Simulation summary

NdFeRu (Imma, no. 74) was studied in DFT (r2SCAN) (remark: 4f moments left out), where its m_net per magnetic atom (spins free to rotate) equals 2.88 μB and its magnetization allowing for noncollinear spins equals 0.62 T.